LaNbF₇ in P2₁/c, no. 14
functional: r²SCAN+rVV10
net magnetic moment: 0.00 μB/formula unit